First-principles data

r2SCAN+rVV10 run on a-SbTe (atomic ratio Sb:Te = 24:76) (remark: a learned potential made the glass) finished: mass density (ρ) = 5.880 g/cm³, Young's modulus = 20.4 GPa, per-atom formation energy = 0.0504 eV per atom
rVV10 run on Pt2Re2Se5Te3 [P3m1] finished: net spin moment = 0.2 Bohr magnetons per atom
mBEEF run on Cd4MgSe5 [R-3m] (remark: doubtful: it includes the strain energy of another functional's geometry) finished: formation enthalpy = -0.6 eV per atom
r²SCAN run on ZnZr [Pnma] finished: avg. Bader vol. (Zr) = 17.3 Å3, avg. Bader vol. (Zn) = 20.0 Å3
r²SCAN run on Ag2BaBSe4 [I-42m] finished: unscreened plasma energy of the conduction electrons = 2.24 eV, energy of the lowest-lying plasmon = 14.01 eV, fraction of incident sunlight absorbed by an opaque specimen = 75 %, T_lum (film thickness 10 nm) = 88 %, width of the energy range where the principal components of Re ε differ in sign = 0.00 eV, mean interband ε″ (800–2500 nm) = 8.3
r2SCAN shifted to the HSE06 gap run on SnZnP2O7 [P-1] finished: static refractive index n(0) = 1.84, high-frequency dielectric constant = 3.39, RI at 589 nm = 1.88, double refraction at long wavelengths = 0.079, birefringence at a wavelength of 589 nm = 0.109, Abbe's number = 28
RPA+ on r2SCAN's orbitals run on indium oxide, Ar interstitial migration, bixbyite, q = 0 (remark: this method missed its lab check) finished: E_mig for diffusion in three dimensions = 2.49 eV
MACE-MPA-0 (machine-learned potential) run on Zr3HfBa6O14 [Amm2] finished: cell volume per atom = 17 Å3/atom
HSE run on LiBF4·H2O [Pnna], O 1s core electrons finished: core-level binding energy referenced to the VBM = 528.62 eV
r²SCAN run on Hg7Na [Fm-3m] finished: cell volume per atom = 26 Å3/atom
BEEF-vdW run on ZnRu3V2 [P4/mmm], -2.4% uniaxial strain along [001] finished: cell volume per atom = 14 Å3/atom
r²SCAN run on LaFeNi3Cu [P-6m2] finished: principal EFG component V_zz at the Ni site = -2.41 ×10²¹ V/m², EFG asymmetry parameter η at the Ni site = 0.35, size of the Ni NMR quadrupolar coupling C_Q = 9.46 MHz, highest-frequency Ni NQR line = 4.82 MHz, principal EFG component V_zz at the Cu site = -4.54 ×10²¹ V/m², EFG asymmetry parameter η at the Cu site = 0.00
r²SCAN run on ScSr2LiB4O10 [P21/c] finished: energy above the convex hull = 0.0 meV per atom, atomization energy per atom = 6.47 eV per atom, calculated density = 3.57 g/cm³
r2SCAN+rVV10 run on In(001) (I4/mmm) on a HfO2(100) (Pca21) substrate (remark: this method failed a lab check: work of separation) finished: work of interfacial separation = 0.48 J/m²
r²SCAN run on AlPd5Ge [P4/mmm] finished: CIELAB lightness L* = 84, CIE 1976 a* coordinate = -1, b* = 3, C* value in CIELAB color space = 3
r²SCAN run on ordered ScHf0.5Zr0.5 [R3m] finished: formation enthalpy = 0.1 eV per atom
r2SCAN+rVV10 run on BaZnCl4 [Pbcn] finished: rms displacement of Ba along the a axis at 298 K = 0.137 Å, u_rms(Ba) along b at 298 K = 0.118 Å, rms displacement of Ba along c at 298 K = 0.136 Å, rms displacement of Zn along the a axis at 298 K = 0.128 Å, u_rms(Zn) along b at 298 K = 0.140 Å, rms displacement of Zn along c at 298 K = 0.148 Å
r²SCAN run on WTiNa2O6 [P4mm] finished: in-plane (ab) electron effective mass = 0.34 m0, m_e*[001] = 36 m0
HSE06+D3(BJ) run on arsenic trisulfide [P21/m] finished: reflectance (589 nm) = 51.70 %, RI at 193 nm = 1.377, imaginary part of the refractive index at 193 nm = 2.095 [measured: As2S3 (amorphous): refractive index 2.38 (at 12000 nm)]
r2SCAN with HSE06 band edges run on VTa9O25 [I-4], Ta-site vacancy (v_Ta), site 8g at 0.12 0.68 1.0, in the growth that favours it most (remark: further charges may be stable) finished: defect formation energy at the valence band maximum (q = -3) = 13.15 eV, defect formation energy at the valence band maximum (q = -5) = 17.10 eV
r²SCAN run on GaBiSr2O6 [I4/m] finished: per-atom electron population of the occupied Bi(6s) states = 1.0, VBM-referenced center of mass of the occupied Bi 6s partial DOS = -8.77 eV, per-atom electron population of the occupied Bi(6p) states = 1.1, VBM-referenced center of mass of the occupied Bi 6p partial DOS = -3.96 eV, per-atom electron population of the occupied Ga(4s) states = 0.5, VBM-referenced center of mass of the occupied Ga 4s partial DOS = -5.98 eV
MS0 run on arsenic triselenide [C2/m] finished: calculated band gap = 0.8 eV [measured: As2Se3 (amorphous): optical gap 1.76 eV (Tauc plot)]
r²SCAN run on Ga2In2LuN5 [Imm2] finished: formation enthalpy = -0.6 eV per atom
r2SCAN+rVV10 run on tetraphosphorus pentasulfide [P21] finished: avg. Bader vol. (P) = 18.1 Å3, avg. Bader vol. (S) = 28.4 Å3